First-principles data

Q: What does DFT-PBE give for GaAl3PSb3 (Cm)?
A: The cell volume is 446.8 Å³, the number of formula units Z is 2 and the volume per atom is 27.92 Å³.

Q: What does r2SCAN+rVV10 give for tetragonal As₄CaFe₄K (P4/mmm, tetragonal)?
A: The cell volume is 195.9 Å³ and the number of atoms in the cell is 10.

Q: What does DFT-r2SCAN give for Al3NSb2 (P3m1)?
A: The cell volume is 272.5 Å³ and the number of formula units Z is 2.

Q: What does PET-OMat-S (machine-learned potential) give for full-Heusler TiFe2Ge (Fm-3m)?
A: The cell volume is 193.3 Å³, the number of atoms in the cell is 16 and the volume per atom is 12.08 Å³.